Simulation summary

With r²SCAN, we obtain for ScPtZn3 [Pm-3m] an electronic density of states at the Fermi level N(EF) of 0.49 per eV per atom.